| Formula | Symmetry | Functional | Result |
|---|---|---|---|
| HgKRb2F5 | No. 71 | r²SCAN | electron density of states mass 0.68 m_e; effective density of conduction states at 300 K 1.4e+19 per cm³; distance to the next conduction band 2.83 eV; hole mass 1.7 m_e; hole density of states mass 6.2 m_e; effective density of valence states at 300 K 3.9e+20 per cm³ |
| UB4O8 | No. 15 | r²SCAN+U | electron density of states mass 9.8 m_e; effective density of conduction states at 300 K 7.7e+20 per cm³; distance to the next conduction band of its spin 0.15 eV; distance to the conduction bottom of the other spin 1.16 eV; hole mass 3.1 m_e; hole density of states mass 2.4 m_e |
| Ba3CaAm2O9 | P-3m1 | r²SCAN | electron density of states mass 11 m_e; effective density of conduction states at 300 K 9.7e+20 per cm³; distance to the next conduction band of its spin 0.03 eV; hole mass 3.7 m_e; hole density of states mass 3.8 m_e; effective density of valence states at 300 K 1.9e+20 per cm³ |
| Ra3CdNb2O9 | P-3m1 | r²SCAN | electron density of states mass 2.1 m_e; effective density of conduction states at 300 K 7.7e+19 per cm³; distance to the next conduction band 0.14 eV; hole mass 2.0 m_e; hole density of states mass 5.5 m_e; effective density of valence states at 300 K 3.2e+20 per cm³ |
| normal spinel Ga2MnO4 | - | r²SCAN+U | electron density of states mass 0.29 m_e; effective density of conduction states at 300 K 4e+18 per cm³; distance to the next conduction band of its spin 2.70 eV; hole mass 4.7 m_e; hole density of states mass 21 m_e; effective density of valence states at 300 K 2.5e+21 per cm³ |
| KMn2Cl6 | C2/m | r²SCAN+U+rVV10 | electron density of states mass 5.1 m_e; effective density of conduction states at 300 K 2.9e+20 per cm³; distance to the conduction bottom of the other spin 3.55 eV; hole mass 13 m_e; hole density of states mass 9.8 m_e; effective density of valence states at 300 K 7.7e+20 per cm³ |
| C8H14Cl4CuN4S2 | P-1 | r²SCAN+rVV10 | electron density of states mass 4.5 m_e; effective density of conduction states at 300 K 2.4e+20 per cm³; distance to the next conduction band of its spin 0.01 eV; distance to the conduction bottom of the other spin 2.99 eV; hole mass 17 m_e; hole density of states mass 8.2 m_e |
| Na3Bi2ScTe6 | C2/m | r²SCAN+rVV10 | electron density of states mass 3.1 m_e; effective density of conduction states at 300 K 1.3e+20 per cm³; distance to the next conduction band 0.07 eV; hole mass 0.43 m_e; hole density of states mass 0.81 m_e; effective density of valence states at 300 K 1.8e+19 per cm³ |
| RbSbTe2 | No. 166 | r²SCAN+rVV10 | electron density of states mass 0.24 m_e; effective density of conduction states at 300 K 3e+18 per cm³; distance to the next conduction band 0.74 eV; hole mass 0.95 m_e; hole density of states mass 8.1 m_e; effective density of valence states at 300 K 5.7e+20 per cm³ |
| InCu2LaO4 | No. 164 | r²SCAN | electron density of states mass 0.63 m_e; effective density of conduction states at 300 K 1.3e+19 per cm³; distance to the next conduction band 2.82 eV; hole mass 3.3 m_e; hole density of states mass 13 m_e; effective density of valence states at 300 K 1.1e+21 per cm³ |
| ReMg2Li3O6 | No. 12 | r²SCAN | electron density of states mass 10 m_e; effective density of conduction states at 300 K 8.2e+20 per cm³; distance to the next conduction band of its spin 0.66 eV; hole mass 16 m_e; hole density of states mass 20 m_e; effective density of valence states at 300 K 2.2e+21 per cm³ |
| NaSr2CmTi4O12 | No. 111 | r²SCAN | electron density of states mass 0.65 m_e; effective density of conduction states at 300 K 1.3e+19 per cm³; distance to the next conduction band of its spin 0.21 eV; distance to the conduction bottom of the other spin 0.11 eV; hole mass 3.0 m_e; hole density of states mass 3.8 m_e |
| InCu2YO4 | No. 164 | r²SCAN | electron density of states mass 0.59 m_e; effective density of conduction states at 300 K 1.1e+19 per cm³; distance to the next conduction band 2.44 eV; hole mass 3.2 m_e; hole density of states mass 11 m_e; effective density of valence states at 300 K 8.9e+20 per cm³ |
| Rh4BaSe8 | No. 12 | r²SCAN | electron density of states mass 1.3 m_e; effective density of conduction states at 300 K 3.5e+19 per cm³; distance to the next conduction band 0.28 eV; hole mass 0.77 m_e; hole density of states mass 1.9 m_e; effective density of valence states at 300 K 6.5e+19 per cm³ |
| InZnNa2F8 | No. 10 | r²SCAN | electron density of states mass 24 m_e; effective density of conduction states at 300 K 2.9e+21 per cm³; hole mass 26 m_e; hole density of states mass 19 m_e; effective density of valence states at 300 K 2.2e+21 per cm³; distance to the next valence band of its spin 0.07 eV |
| C16H15NO5 | P21 | r²SCAN+rVV10 | electron density of states mass 8.7 m_e; effective density of conduction states at 300 K 6.4e+20 per cm³; distance to the next conduction band 0.00 eV; hole mass 7.0 m_e; hole density of states mass 5.6 m_e; effective density of valence states at 300 K 3.3e+20 per cm³ |
| HgK2BrCl3 | No. 166 | r²SCAN+rVV10 | electron density of states mass 0.48 m_e; effective density of conduction states at 300 K 8.4e+18 per cm³; distance to the next conduction band 0.53 eV; hole mass 3.9 m_e; hole density of states mass 5.6 m_e; effective density of valence states at 300 K 3.3e+20 per cm³ |
| YAcB2O6 | No. 15 | r²SCAN | electron density of states mass 0.49 m_e; effective density of conduction states at 300 K 8.6e+18 per cm³; distance to the next conduction band 0.49 eV; hole mass 1.9 m_e; hole density of states mass 2.3 m_e; effective density of valence states at 300 K 9e+19 per cm³ |
| C10H8O8Zn | No. 15 | r²SCAN+rVV10 | electron density of states mass 7.7 m_e; effective density of conduction states at 300 K 5.4e+20 per cm³; distance to the next conduction band 0.00 eV; hole mass 2.1 m_e; hole density of states mass 2.7 m_e; effective density of valence states at 300 K 1.1e+20 per cm³ |
| C10H11NO3S | No. 2 | r²SCAN+rVV10 | electron density of states mass 3.2 m_e; effective density of conduction states at 300 K 1.4e+20 per cm³; distance to the next conduction band 0.35 eV; hole mass 21 m_e; hole density of states mass 12 m_e; effective density of valence states at 300 K 1e+21 per cm³ |
| SnSr2 | No. 225 | r²SCAN | electron density of states mass 1.2 m_e; effective density of conduction states at 300 K 3.3e+19 per cm³; distance to the next conduction band 1.04 eV; hole mass 1.7 m_e; hole density of states mass 7.5 m_e; effective density of valence states at 300 K 5.2e+20 per cm³ |
| PdK2H6 | No. 225 | r²SCAN | electron density of states mass 1.2 m_e; effective density of conduction states at 300 K 3.5e+19 per cm³; distance to the next conduction band 2.46 eV; hole mass 4.0 m_e; hole density of states mass 23 m_e; effective density of valence states at 300 K 2.7e+21 per cm³ |
| UAgBr6 | No. 162 | r²SCAN+rVV10 | electron density of states mass 8.2 m_e; effective density of conduction states at 300 K 5.9e+20 per cm³; distance to the next conduction band of its spin 0.00 eV; distance to the conduction bottom of the other spin 0.39 eV; hole mass 2.0 m_e; hole density of states mass 4.5 m_e |
| AmICl | No. 62 | r²SCAN+rVV10 | electron density of states mass 0.32 m_e; effective density of conduction states at 300 K 4.5e+18 per cm³; distance to the next conduction band of its spin 0.65 eV; distance to the conduction bottom of the other spin 0.42 eV; hole mass 41 m_e; hole density of states mass 19 m_e |